## ordered Zr₀.₂₅Ti₀.₇₅S₂ (R3̄m, No. 166)
PBEsol+DMFT results
largest lasting moment of a d shell in the paramagnet: 0.036 μB
largest instantaneous moment of a d shell: 1.432 μB

## La3RhC4 (P-1)
PBEsol+DMFT results
largest lasting moment of a d shell in the paramagnet: 0.000 μB
largest instantaneous moment of a d shell: 1.228 μB
mass enhancement of the quasiparticles: 1.007

## Mg₂NiO₃ (P3̄m1, No. 164)
PBEsol+DMFT results
largest lasting moment of a d shell in the paramagnet: 1.884 μB
largest instantaneous moment of a d shell: 1.913 μB

## CrN₂W (Cm, No. 8)
PBEsol+DMFT results
largest lasting moment of a d shell in the paramagnet: 2.372 μB
largest instantaneous moment of a d shell: 2.804 μB